DFT results

| crystal | symmetry | functional | magnetic moment [μB/atom] |
|---|---|---|---|
| CsGd(SO4)2 | R32, No. 155 | r2SCAN | 0.58 |
| ZrCuSi2 | P4/nmm, No. 129 | r2SCAN | 0.00 |